Crystal & Space group & Case & Functional & Electron density-of-states effective mass (HSE06) [m_e] \\
\hline
mercury telluride & Pnma, #62 & carriers: electrons & HSE06 with spin-orbit coupling where it matters, at 300 K & 0.83 \\
AlB₄P₄N & R3m, #160 & - & HSE06 with spin-orbit coupling where it matters, at 300 K & 1.71 \\
CdIn2GeAs4 & I-42m & - & HSE06 with spin-orbit coupling where it matters, at 300 K & 0.03 \\
SrLaMgTaO₆ & P2₁, #4 & carriers: electrons & HSE06 with spin-orbit coupling where it matters, at 300 K & 2.11 \\